Computed values

Within DFT (r2SCAN), neutral He_i in orthorhombic Pt3Pd13 in Amm2 (32-atom supercell, Pd-rich conditions) is found to have a formation energy E_f of 3.70 eV. Within DFT (r2SCAN), neutral Va_Sc in tetragonal ScAg2 in I4/mmm (Sc-rich conditions) is found to have a formation energy E_f of 2.65 eV.